When Ti6Sn2Si in P-62m is calculated with Meep, on r2SCAN, the 365 nm extinction ratio as a wire-grid polarizer is 26.0 dB and the wire-grid polarizer transmittance at 365 nm is 66 %.
We ran Meep, on r2SCAN on Mn4Co5Ga in R-3m (gap: HSE06, wavelength: 365, period: 100, width: 30, height: 150) and found that its 365 nm extinction ratio as a wire-grid polarizer is 37.3 dB and its wire-grid polarizer transmittance at 365 nm is 66 %.
When SrLa2Cu6 in P6/mmm is calculated with Meep, on r2SCAN, the 365 nm extinction ratio as a wire-grid polarizer is 21.7 dB and the wire-grid polarizer transmittance at 365 nm is 64 %.